O₈VW₃ (#71) | DFT-HSE06 (remark: another spin order may be lower) | magnetic moment: 0.99 μB/formula unit
InNp₂Pd₂ (#127) | DFT-HSE06 (remark: not the ground state) | magnetic moment: 8.16 μB/formula unit
PuIn3 (P4/mmm) | MS0 (remark: not the ground state) | magnetic moment: 0.00 μB/formula unit
CrNb3S6 (P6322) | DFT-r2SCAN | magnetic moment: 3.02 μB/formula unit
Cs2MoF6 (P-3m1) | DFT (LDA) | magnetic moment: 2.00 μB/formula unit
GeS (#63) | DFT-PBE | magnetic moment: 0.00 μB/formula unit
Ru₃Tc (#194) | DFT-r2SCAN | magnetic moment: 0.00 μB/formula unit
CaLa₂O₄ (#64) | DFT-HSE06 | magnetic moment: 0.00 μB/formula unit